{"formula": "Pd₆Sr₂As₃", "sg": "P6̄2m", "xc": "r2SCAN", "ρ_a(300 K) [uOhm cm]": 31, "c-axis resistivity at 300 K [uOhm cm]": 22}
{"formula": "Pd₁₄TiHf", "sg": "P4/mmm", "xc": "r2SCAN", "magnitude of the Ti quadrupole coupling constant [MHz]": 8.29, "maximum titanium nuclear quadrupole resonance (NQR) frequency [MHz]": 1.78}
{"formula": "Zr2Rh5Ge", "sg": "Pbam", "xc": "r2SCAN", "volume per atom [Å³/atom]": 15.2}
{"formula": "Mo₂YLaO₈", "sg": "I4̄", "xc": "r2SCAN+U", "remark": "has imaginary modes; without LO-TO splitting", "ω_max(Γ) [cm^-1]": 813}